{"compound": "ScLaP2", "space_group": "No. 166", "method": "PET-OMat-S (machine-learned potential)", "conventional cell volume (hexagonal axes, Z = 3) [Å³]": 276.3}
{"compound": "jeppeite (potassium hexatitanate)", "method": "r2SCAN+rVV10", "conventional cell volume [Å³]": 527.5, "number of atoms in the cell": 42}
{"compound": "PbNi4P10", "space_group": "No. 160", "method": "GGA-PBE", "conventional cell volume (hexagonal axes) [Å³]": 767.7, "number of atoms in the cell": 45}
{"compound": "Mn4Zn5O9", "space_group": "No. 36", "method": "r²SCAN", "conventional cell volume (72 atoms) [Å³]": 884.2}
{"compound": "RhSrO3", "space_group": "No. 62", "method": "r²SCAN", "conventional cell volume [Å³]": 242.6, "number of formula units Z": 4, "volume per atom [Å³]": 12.13}
{"compound": "PtTa2S6", "space_group": "No. 164", "method": "r²SCAN", "conventional cell volume [Å³]": 186.8, "number of atoms in the cell": 9}
{"compound": "Cd3MgTe4", "space_group": "No. 156", "method": "DFT-LDA", "conventional cell volume [Å³]": 260.2, "number of atoms in the cell": 8}
{"compound": "AgK2Cl", "space_group": "No. 63", "method": "GAM", "conventional cell volume (Z = 4) [Å³]": 585.8}
{"compound": "Ag9Ba", "space_group": "No. 162", "method": "r²SCAN", "conventional cell volume [Å³]": 225.5, "number of atoms in the cell": 10}
{"compound": "NiCuCoTi", "space_group": "No. 216", "method": "GGA-PBEsol", "conventional cell volume (16 atoms) [Å³]": 187.0}
{"compound": "B1 zinc oxide", "method": "r²SCAN", "conventional cell volume [Å³]": 77.72, "number of atoms in the cell": 8}
{"compound": "AgHf2", "space_group": "No. 69", "method": "PET-OMat-S (machine-learned potential)", "conventional cell volume [Å³]": 248.9, "number of formula units Z": 4}
{"compound": "Al10Cu2NbTaTi2", "space_group": "No. 139", "method": "GAM", "conventional cell volume [Å³]": 490.6, "number of atoms in the cell": 32}
{"compound": "VCo4Al5", "space_group": "P4/mmm", "method": "SevenNet-0 (machine-learned potential)", "conventional cell volume [Å³]": 122.6, "number of formula units Z": 1}
{"compound": "Co4NbZr", "space_group": "No. 216", "method": "GGA-PBEsol", "conventional cell volume [Å³]": 303.3, "number of formula units Z": 4, "volume per atom [Å³]": 12.64}
{"compound": "Cr2Ti2C3", "space_group": "No. 166", "method": "GGA-PBEsol", "conventional cell volume (hexagonal axes) [Å³]": 210.0, "number of atoms in the cell": 21, "volume per atom [Å³]": 10.00}
{"compound": "OsMn3Sc2", "space_group": "No. 194", "method": "r²SCAN", "conventional cell volume (Z = 2) [Å³]": 194.3}
{"compound": "Zn2LaSrSb2", "space_group": "No. 164", "method": "PET-MAD-S 1.6 (machine-learned potential)", "conventional cell volume [Å³]": 164.2, "number of formula units Z": 1}
{"compound": "SmAgUO5", "space_group": "R3m", "method": "r²SCAN", "conventional cell volume (hexagonal axes) [Å³]": 377.5, "number of atoms in the cell": 24}
{"compound": "zirconium nitride iodide", "space_group": "No. 9", "method": "r2SCAN+rVV10", "conventional cell volume [Å³]": 587.0, "number of atoms in the cell": 24}
{"compound": "rock-salt ZrN", "space_group": "Fm-3m", "method": "DFT-LDA", "conventional cell volume (Z = 4) [Å³]": 92.69, "volume per atom [Å³]": 11.59}
{"compound": "SnMg3Se2Te2", "space_group": "No. 160", "method": "r²SCAN", "conventional cell volume (hexagonal axes) [Å³]": 600.7, "number of atoms in the cell": 24}
{"compound": "YMn6Ge6", "space_group": "P6/mmm", "method": "r²SCAN", "conventional cell volume (13 atoms) [Å³]": 189.5}
{"compound": "InPd2Au3", "space_group": "No. 187", "method": "AM05", "conventional cell volume (6 atoms) [Å³]": 100.6}
{"compound": "In3AlMo2Sc", "space_group": "No. 42", "method": "r²SCAN", "conventional cell volume [Å³]": 535.9, "number of atoms in the cell": 28}
{"compound": "RhNaO2", "space_group": "No. 160", "method": "Hartree-Fock", "conventional cell volume (hexagonal axes, 12 atoms) [Å³]": 133.9}
{"compound": "CuPdSb2", "space_group": "No. 164", "method": "AM05", "conventional cell volume (Z = 1) [Å³]": 78.24}
{"compound": "In5CoCe", "space_group": "No. 123", "method": "vdW-DF-cx", "conventional cell volume [Å³]": 155.4, "number of atoms in the cell": 7, "volume per atom [Å³]": 22.20}
{"compound": "InZnPdTi", "space_group": "No. 216", "method": "r²SCAN", "conventional cell volume (16 atoms) [Å³]": 262.0}
{"compound": "Hf2SiGeO8", "space_group": "I-4m2", "method": "DFT-LDA", "conventional cell volume [Å³]": 262.9, "number of formula units Z": 2}
{"compound": "zinc-blende cadmium telluride", "method": "MACE-MPA-0 (machine-learned potential)", "conventional cell volume [Å³]": 294.5, "number of formula units Z": 4, "volume per atom [Å³]": 36.82}
{"compound": "BaZn3N3H6ClF4", "space_group": "No. 1", "method": "HSE", "conventional cell volume (18 atoms) [Å³]": 234.0, "volume per atom [Å³]": 13.00}